{"compound": "Ba3Sr3Sb2N2", "space_group": "P6_3/mmc", "method": "r2SCAN+rVV10", "unit cell volume [Å³]": 599.8, "number of formula units Z": 2, "volume per atom [Å³]": 29.99}
{"compound": "V2PdN", "space_group": "P6_3/mmc", "method": "DFT (r2SCAN)", "unit cell volume (Z = 2) [Å³]": 92.22, "volume per atom [Å³]": 11.53}
{"compound": "Mg2NiH4", "space_group": "P-42_1c", "method": "DFT (r2SCAN)", "unit cell volume (Z = 2) [Å³]": 139.0}
{"compound": "K3LuBi2O8", "space_group": "P-3m1", "method": "DFT (PBEsol)", "unit cell volume [Å³]": 247.8, "number of atoms in the cell": 14}
{"compound": "NbAl", "space_group": "P-3m1", "method": "DFT-LDA", "unit cell volume (Z = 2) [Å³]": 66.31}
{"compound": "LiBi", "space_group": "P6_3/mmc", "method": "DFT-LDA", "unit cell volume [Å³]": 86.87, "number of atoms in the cell": 4}
{"compound": "SrCa2LaNi", "space_group": "P4/mmm", "method": "DFT (r2SCAN)", "unit cell volume [Å³]": 182.3, "number of formula units Z": 1, "volume per atom [Å³]": 36.46}
{"compound": "KYPt2As2", "space_group": "P63/mmc", "method": "DFT (r2SCAN)", "unit cell volume [Å³]": 281.2, "number of formula units Z": 2}
{"compound": "MgV2O6", "space_group": "C2/m", "method": "MACE-MPA-0 (machine-learned potential)", "unit cell volume (Z = 2) [Å³]": 256.6, "volume per atom [Å³]": 14.26}
{"compound": "BaGe3O4", "space_group": "P-62c", "method": "DFT (r2SCAN)", "unit cell volume [Å³]": 271.7, "number of formula units Z": 2}
{"compound": "FeAlTiO5", "space_group": "Cmc2_1", "method": "r2SCAN+U", "unit cell volume (32 atoms) [Å³]": 345.9}
{"compound": "Zn3HfS5", "space_group": "Pm", "method": "r2SCAN+rVV10", "unit cell volume (72 atoms) [Å³]": 1479, "volume per atom [Å³]": 20.54}
{"compound": "CaGa2Te4", "space_group": "I422", "method": "r2SCAN+rVV10", "unit cell volume (Z = 2) [Å³]": 432.6, "volume per atom [Å³]": 30.90}
{"compound": "rock salt HfN", "method": "MACE-MPA-0 (machine-learned potential)", "unit cell volume [Å³]": 93.18, "number of formula units Z": 4}
{"compound": "MgAg5Ga6", "space_group": "C2/m", "method": "DFT (r2SCAN)", "unit cell volume (24 atoms) [Å³]": 418.1}
{"compound": "CsAl2F7", "space_group": "P4/mmm", "method": "DFT (r2SCAN)", "unit cell volume [Å³]": 276.8, "number of formula units Z": 2}